Formula & Space group & Functional & Total magnetic moment per atom [μ_B/atom] \\
\hline
tetragonal Mn$_{2}$AsF & P4/mmm & r2SCAN & 0.0 \\
PbIBr & Pnma & r²SCAN+rVV10 & 0.0 \\
cubic BiRhTe & P2$_{1}$3 & r2SCAN & 0.0 \\
SrCuSi & P-6m2 & PBEsol & 0.0 \\